First-principles data

We ran PBEsol+DMFT on C₆H₁₆CoN₁₀O₈ (P1̄) (+3.6% biaxial strain parallel to (001), zero out-of-plane strain) and found that its largest persistent d-electron local moment in the paramagnet is 2.887 Bohr magnetons and its largest instantaneous d-shell magnetic moment is 2.907 Bohr magnetons.
When Fe₂HfSn (Fm3̄m) is calculated with PBEsol+DMFT, the largest persistent d-electron local moment in the paramagnet is 0.179 Bohr magnetons, the largest instantaneous d-shell magnetic moment is 1.679 Bohr magnetons and the m*/m_band is 1.549.
When Cu₂NaS₄V (P4̄2m) is calculated with PBEsol+DMFT, the largest persistent d-electron local moment in the paramagnet is 0.006 Bohr magnetons and the largest instantaneous d-shell magnetic moment is 1.702 Bohr magnetons.
We ran PBEsol+DMFT on NiPt₂Si₃Zr₃ (P3m1) and found that its largest persistent d-electron local moment in the paramagnet is 0.025 Bohr magnetons and its largest instantaneous d-shell magnetic moment is 1.022 Bohr magnetons.